First-principles data

Q: What does r2SCAN+rVV10 give for P-4m2 InGaSb2(100) [zincblende (110)] on P63/mmc K3Bi(10-10)?
A: The work of separation is 0.55 J/m² and the shortest distance across is 2.87 Å.

Task: estimate the MACE-MPA-0 (machine-learned potential) result for K2TiRuO6 in No. 38.
Answer: lowest optical phonon at the zone centre (negative if imaginary) 73.88 cm⁻¹